compound & space group & method & result \\
\hline
PdCu2K3Br9 & P-3m1 & r2SCAN+U+rVV10 & minimum copper–bromine bond distance d_min 2.52 Å; minimum palladium–bromine bond distance d_min 2.54 Å; minimum potassium–bromine bond distance d_min 3.54 Å \\
C10H20F2N2O2Si2 & P21/c & r2SCAN+rVV10 & minimum hydrogen–carbon bond distance d_min 1.09 Å; minimum carbon–oxygen bond distance d_min 1.25 Å; minimum nitrogen–carbon bond distance d_min 1.32 Å; minimum silicon–fluorine bond distance d_min 1.68 Å \\
AlPd2Mg2 & Immm & DFT (r2SCAN) & minimum palladium–aluminum bond distance d_min 2.47 Å; minimum magnesium–palladium bond distance d_min 2.77 Å \\
SnMgSr & P-62m & DFT (r2SCAN) & minimum magnesium–tin bond distance d_min 3.03 Å; minimum strontium–tin bond distance d_min 3.38 Å \\
PuB2O6 & C2 & r2SCAN+rVV10 & minimum boron–oxygen bond distance d_min 1.33 Å; minimum plutonium–oxygen bond distance d_min 1.74 Å \\
C11H12N4O3S & P-1 & r2SCAN+rVV10 & minimum carbon–sulfur bond distance d_min 1.77 Å \\
AlNbAu2 & P4/mmm & DFT (r2SCAN) & minimum gold–aluminum bond distance d_min 2.71 Å; minimum gold–niobium bond distance d_min 2.92 Å \\
Sr2ZnSi & Amm2 & DFT (r2SCAN) & minimum zinc–silicon bond distance d_min 2.53 Å; minimum strontium–zinc bond distance d_min 3.23 Å; minimum strontium–silicon bond distance d_min 3.31 Å \\
CoLiS4 & P21/c & DFT (r2SCAN) & shortest S–S bond length 2.05 Å; minimum cobalt–sulfur bond distance d_min 2.24 Å; minimum lithium–sulfur bond distance d_min 2.49 Å \\
VInK2I6 & R3 & r2SCAN+U+rVV10 & minimum vanadium–iodine bond distance d_min 2.88 Å; minimum indium–iodine bond distance d_min 3.08 Å; minimum potassium–iodine bond distance d_min 3.43 Å \\
WIn2O4 & P-3m1 & r2SCAN+U & minimum tungsten–oxygen bond distance d_min 1.78 Å; minimum indium–oxygen bond distance d_min 2.22 Å \\
C8H7ClO & P212121 & r2SCAN+rVV10 & minimum carbon–hydrogen bond distance d_min 1.08 Å; minimum carbon–oxygen bond distance d_min 1.23 Å; shortest C–C bond length 1.38 Å; minimum carbon–chlorine bond distance d_min 1.73 Å \\
Rh3FeV2 & Cmmm & DFT (r2SCAN) & minimum vanadium–rhodium bond distance d_min 2.60 Å; minimum iron–rhodium bond distance d_min 2.63 Å \\
SnPdTe & P213 & DFT (r2SCAN) & minimum palladium–tin bond distance d_min 2.71 Å; minimum palladium–tellurium bond distance d_min 2.73 Å \\
NaSrHfSbO6 & F-43m & DFT (r2SCAN) & minimum antimony–oxygen bond distance d_min 1.96 Å; minimum hafnium–oxygen bond distance d_min 2.05 Å; minimum sodium–oxygen bond distance d_min 2.84 Å; minimum strontium–oxygen bond distance d_min 2.84 Å \\
Ca2SnSe3 & Immm & r2SCAN+rVV10 & minimum calcium–selenium bond distance d_min 2.96 Å; minimum tin–selenium bond distance d_min 2.97 Å \\
Nb5B2As & I4/mcm & DFT (r2SCAN) & shortest B–B bond length 2.04 Å; minimum niobium–boron bond distance d_min 2.41 Å; minimum niobium–arsenic bond distance d_min 2.68 Å \\
CsSbO5H4 & P-1 & DFT (r2SCAN) & minimum oxygen–hydrogen bond distance d_min 0.97 Å; minimum antimony–oxygen bond distance d_min 1.97 Å; minimum cesium–oxygen bond distance d_min 3.05 Å \\
AuPdBa3 & C2/m & DFT (r2SCAN) & minimum barium–palladium bond distance d_min 3.24 Å; minimum barium–gold bond distance d_min 3.36 Å \\
GdBi3V4O16 & C222 & DFT (r2SCAN) & minimum vanadium–oxygen bond distance d_min 1.71 Å; minimum gadolinium–oxygen bond distance d_min 2.35 Å; minimum bismuth–oxygen bond distance d_min 2.38 Å \\
SbSeCl9 & P21/m & r2SCAN+rVV10 & minimum selenium–chlorine bond distance d_min 2.16 Å; minimum antimony–chlorine bond distance d_min 2.34 Å \\
C13H14N2O3 & P-1 & r2SCAN+rVV10 & minimum hydrogen–nitrogen bond distance d_min 1.02 Å; minimum carbon–hydrogen bond distance d_min 1.08 Å; minimum carbon–nitrogen bond distance d_min 1.16 Å; minimum carbon–oxygen bond distance d_min 1.23 Å; shortest C–C bond length 1.38 Å \\
In2AgMg6 & P-62m & DFT (r2SCAN) & minimum magnesium–silver bond distance d_min 2.79 Å; minimum magnesium–indium bond distance d_min 2.99 Å \\
MgInGa3 & P21/c & DFT (r2SCAN) & shortest Ga–Ga bond length 2.59 Å; minimum magnesium–gallium bond distance d_min 2.78 Å; minimum indium–gallium bond distance d_min 2.86 Å \\
MoCa2Na3O6 & C2/m & r2SCAN+U & minimum molybdenum–oxygen bond distance d_min 1.93 Å; minimum calcium–oxygen bond distance d_min 2.31 Å; minimum sodium–oxygen bond distance d_min 2.36 Å \\
Mg5InAl & C2/c & DFT (r2SCAN) & minimum magnesium–aluminum bond distance d_min 2.85 Å; minimum magnesium–indium bond distance d_min 2.85 Å; shortest Mg–Mg bond length 2.95 Å \\
Cs2O2Cl & C2/m & r2SCAN+rVV10 & shortest O–O bond length 1.33 Å; minimum cesium–oxygen bond distance d_min 3.09 Å; minimum cesium–chlorine bond distance d_min 3.40 Å \\
NpCu2Li2Te4 & C2/m & r2SCAN+rVV10 & minimum copper–tellurium bond distance d_min 2.65 Å; minimum lithium–copper bond distance d_min 2.87 Å; minimum neptunium–tellurium bond distance d_min 3.05 Å \\
ZnIr9Ti2 & P4/mmm & DFT (r2SCAN) & minimum titanium–iridium bond distance d_min 2.68 Å; shortest Ir–Ir bond length 2.71 Å; minimum iridium–zinc bond distance d_min 2.72 Å \\
ZnCuNiHf & F-43m & DFT (r2SCAN) & minimum hafnium–copper bond distance d_min 2.63 Å; minimum hafnium–nickel bond distance d_min 2.63 Å; minimum nickel–zinc bond distance d_min 2.63 Å \\
PuY2LaS4 & P2/m & DFT (r2SCAN) & minimum yttrium–sulfur bond distance d_min 2.75 Å; minimum plutonium–sulfur bond distance d_min 2.86 Å; minimum lanthanum–sulfur bond distance d_min 2.90 Å \\
BiCdSrF & P4/nmm & r2SCAN+rVV10 & minimum strontium–fluorine bond distance d_min 2.55 Å; minimum cadmium–bismuth bond distance d_min 2.98 Å \\